- lithium chromium selenide (LiCrSe2) (P-3m1): WC maximum local spin moment 2.760 μB, magnetocrystalline anisotropy energy (positive for an easy axis) 0.007 meV/atom, volumetric magnetocrystalline anisotropy K_mc (positive for easy axis, negative for easy plane) 0.067 MJ/m³, orbital contribution to the magnetic moment of the most magnetic element 0.002 μB